DFT results

- HfPd6Cu (P4/mmm, #123): r2SCAN EFG V_zz (Hf) -5.96 ×10²¹ V/m², (V_xx − V_yy)/V_zz at the Hf site 0.00, abs(C_Q) for Hf 486 MHz, highest ν_NQR(Hf) 104 MHz, EFG V_zz (Cu) -0.57 ×10²¹ V/m², (V_xx − V_yy)/V_zz at the Cu site 0.00
- Tl2HgBr4 (C2/m): r2SCAN+rVV10 effective electron mass at 19° to the ab-plane normal 0.41 m_e, electron effective mass along b 0.67 m_e, electron effective mass at 19° from the a axis 2.5 m_e